Calculated properties

| Compound | Symmetry | Case | Functional | Remark | Result |
|---|---|---|---|---|---|
| orthorhombic CrV16O41 | Pmm2, no. 25 | - | r²SCAN+U+rVV10 shifted to the HSE06 gap | - | refractive index at 589 nm for light polarized along a 2.52; refractive index for 589 nm light polarised parallel to the b-axis 2.33; c-axis refractive index at 589 nm 2.47 |
| triclinic SrSbF7 | P-1, no. 2 | absolute temperature 300 K | r2SCAN meta-GGA | - | lattice thermal conductivity (κl) along [100] 1.2 W m⁻¹ K⁻¹; κ_lat (b axis) 0.81 W m⁻¹ K⁻¹; phonon thermal conductivity parallel to c 0.89 W m⁻¹ K⁻¹ |
| orthorhombic Sr2LaGaO5 | Fmmm, no. 69 | Va_Ga center | HSE06 hybrid DFT | further charges may be stable | charge-state transition level (-1/+1) referenced to the VBM 0.83 eV; charge-state transition level (-1/+1) under the CBM 4.16 eV; charge-state transition level (-3/-1) referenced to the VBM 1.75 eV; charge-state transition level (-3/-1) under the CBM 3.24 eV |
| Pb2BrCl3 | C2/m | Tl on Pb's site | r²SCAN+rVV10, against HSE06's band edges | - | deepest defect level measured from the nearest band edge 1.35 eV; donor level below the CBM 2.57 eV; acceptor transition level of the dopant relative to the valence-band maximum 1.35 eV |
| tetragonal Ag2GaBS4 | I-4, no. 82 | CB electrons | HSE06 with spin–orbit coupling | - | (S²σ/τ)_max at T = 300 K 1.9 ×10¹⁰ W/(m K² s); (S²σ/τ)_max at T = 600 K 5.2 ×10¹⁰ W/(m K² s); (S²σ/τ)_max at T = 900 K 13 ×10¹⁰ W/(m K² s) |
| monoclinic C13H13N3OS | P21, no. 4 | - | r²SCAN+rVV10 | - | H–O nearest-neighbor distance 0.99 Å; H–N nearest-neighbor distance 1.01 Å; C–H nearest-neighbor distance 1.08 Å; C–N nearest-neighbor distance 1.30 Å; C–O nearest-neighbor distance 1.35 Å; shortest C–C distance 1.37 Å |
| triclinic CaMgP2O7 | P-1, no. 2 | valence-band holes | r²SCAN with spin–orbit coupling | The holes are so heavy that they may hop rather than move in bands, which the calculation assumes | (S²σ/τ)_max at T = 300 K 6.6 ×10¹⁰ W/(m K² s); (S²σ/τ)_max at T = 600 K 4.9 ×10¹⁰ W/(m K² s); (S²σ/τ)_max at T = 900 K 4.2 ×10¹⁰ W/(m K² s) |
| orthorhombic Sr3Ir | Cmcm, no. 63 | wavelength: 800, thickness: 10 | r²SCAN, from the optical spectrum | - | free-carrier plasma energy 2.57 eV |